AgGaS2 in R-3m, on the lattice of AgInS2 by r2SCAN → computed band-gap energy 0.3 eV; vs experiment: unstrained AgGaS2 (chalcopyrite, I-42d): band gap 2.64 eV (298 K, direct)
La6N5F in C2/m by r2SCAN → computed band-gap energy 0.0 eV